DFT results

According to DFT-r2SCAN, rhombohedral TiLa<sub>2</sub>SrO<sub>6</sub> (R-3) has a cell volume (hexagonal axes, Z = 3) of 440.2 Å³.

At the WC level, NbCd2 (P6/mmm) shows a cell volume (Z = 1) of 57.05 Å³.

At the DFT-r2SCAN level, BaSrZrTiO6 (F-43m) shows a cell volume of 537.3 Å³ and a number of atoms in the cell of 40.

At the DFT-PBE level, cubic Hg<sub>5</sub>Ca (F-43m) shows a cell volume (24 atoms) of 645.7 Å³ and a volume per atom of 26.90 Å³.